crystal & symmetry & functional & result \\
\hline
Ba2AgRhO6 & I4/m & r²SCAN & number of 2p electrons per oxygen atom in filled states 5.0; O 2p-band center vs. E_F (occupied states) -2.55 eV \\
C2ClCoNa3O6 & No. 203 & r2SCAN+U & number of 3p electrons per chlorine atom in filled states 5.8; occupied Cl 3p band center relative to the valence band maximum -2.01 eV \\
Na2PbSeTe & No. 63 & r2SCAN+rVV10 & number of 6s electrons per lead atom in filled states 1.9; occupied Pb 6s band center relative to the valence band maximum -7.75 eV; number of 6p electrons per lead atom in filled states 1.7; number of 5s electrons per tellurium atom in filled states 1.8; occupied Te 5s band center relative to the valence band maximum -10.64 eV; number of 5p electrons per tellurium atom in filled states 5.1 \\
AgI4NaTl2 & No. 10 & r2SCAN+rVV10 & number of 6s electrons per thallium atom in filled states 2.0; occupied Tl 6s band center relative to the valence band maximum -4.38 eV; number of 6p electrons per thallium atom in filled states 1.0; number of 4d electrons per silver atom in filled states 9.9; occupied Ag 4d band center relative to the valence band maximum -2.79 eV; number of 5p electrons per iodine atom in filled states 5.4 \\